formula & symmetry & method & total spin moment per formula unit [μB] \\
\hline
NbMoMnB2 & P4/mbm & r2SCAN & 2.51 \\